Calculated properties

## Pt₃CaO₆ (Cmmm)
r2SCAN results
unit cell volume: 237.6 Å³
number of formula units Z: 2

## TiTaCo2Si2 (Amm2)
MACE-MPA-0 (machine-learned potential) results
remark: doubtful: it relaxed to a cell whose proportions differ from the given one's by over 8%
unit cell volume: 156.0 Å³
number of atoms in the cell: 12
volume per atom: 13.00 Å³

## Au3Bi3Te5Se (Cm)
HSE06 results
remark: doubtful: the cells may differ in a second way, such as a distortion that only some of them made, so their differences needn't come from the stated change
unit cell volume (24 atoms): 741.9 Å³
volume per atom: 30.91 Å³

## HoAsS (Pnma)
r2SCAN results
unit cell volume (12 atoms): 244.6 Å³

## W₂SnZrN₆ (C2/c)
r2SCAN+rVV10 results
unit cell volume (Z = 4): 586.0 Å³
volume per atom: 14.65 Å³

## Sb2Te3 (R-3m)
PBEsol results
unit cell volume (hexagonal axes): 472.3 Å³
number of atoms in the cell: 15

## Pd₇Ge (Fm3̄m)
PBEsol results
unit cell volume (32 atoms): 464.8 Å³

## rhombohedral TiBaO₃
SevenNet-l3i5 (machine-learned potential) results
unit cell volume (hexagonal axes): 203.3 Å³
number of formula units Z: 3